1. FeGaTeO6 [P-31c]: HSE06 hybrid DFT sizes of the largest moments within atomic spheres (Fe) 4.14 μB
2. BaAuTeF [P4/nmm], holes: HSE06+SOC Seebeck coefficient at 600 K (doping 1e+18 per cm³) 560 μV/K, Seebeck coefficient at 600 K (doping 1e+19 per cm³) 363 μV/K, Seebeck coefficient at 600 K (doping 1e+20 per cm³) 174 μV/K, Seebeck coefficient at 600 K (doping 1e+21 per cm³) 65 μV/K
3. Cu₃Au (111)–W-terminated WC (0001) interface: r2SCAN+rVV10 work of separation 3.84 J/m², work of adhesion (at most twice the metal's surface energy) 3.26 J/m², contact angle 0 degrees, spacing 2.25 Å
4. AgPF₆ [R-3m]: r2SCAN+rVV10 mean electron effective mass 0.59 electron masses
5. SrAg [Pnma]: r2SCAN meta-GGA unscreened plasma energy of free electrons 3.13 eV, least unscreened plasma energy over polarisations 2.64 eV, lowest plasmon 4.30 eV, width of clear window above plasmon 0.00 eV, plasmonic quality −ε1/ε2 at 633 nm 0.96, sunlight absorbed by an opaque piece 33 %
6. crystalline VN on amorphous Al₂O₃, with 4.5 interfacial O atoms per nm²: r2SCAN meta-GGA (remark: a learned potential made the glass) work function of the parted electrode 5.745 eV
7. nickel tin antimonide (Ni₈Sn₂Sb) [Immm]: r2SCAN meta-GGA density of states within about 0.4 eV of the Fermi level 0.759 states/eV per atom
8. Cd3BeSe4 [I-42m], carriers: holes: a model fitted to full electron-phonon transport (PBEsol, on bands fitted to HSE06's, with spin-orbit coupling) best power factor with holes, as a mean over directions, by a model fitted to full matrix elements 7.2 μW/(cm K²)